Simulation summary

Compound	Symmetry	Method	Result
B2 ScPt	Pm-3m	optB88-vdW	unit-cell volume 35.72 Å³; number of atoms in the cell 2; volume per atom 17.86 Å³
LiTlO2	P3m1, trigonal	r2SCAN	unit cell volume (4 atoms) 56.76 Å³
chalcopyrite ZnGeP2	I-42d, tetragonal	r2SCAN	cell volume V 318.2 Å³; number of atoms in the cell 16
InBSb2	P-4m2, tetragonal	TM	cell volume 200.6 Å³; number of atoms in the cell 8; volume per atom 25.08 Å³